Simulation summary

formula, space group, functional, remark, result
ScTiRh2, P4/mmm, r2SCAN, elastically unstable, density 7.94 g/cm³
STa, P6̄m2, r2SCAN, -, net magnetic moment 0.00 μB per atom
MnO₆SeSr₂, I4/m, PET-OMat-S (machine-learned potential), not the ground state, volume 12.5 Å³ per atom
As₃GaIn₃Sb, Amm2, SOGGA11, -, elastic Debye temperature 200.5 K